Computed values

PET-OMAD-S (machine-learned potential) gives CrB-type CaSi a cell volume (8 atoms) of 184.0 Å³ and a volume per atom of 23.00 Å³.